DFT results

* (0001)-oriented As2 C1 Ta2 surface (R-3m, no. 166): r2SCAN+rVV10 surface energy γ 0.74 J/m2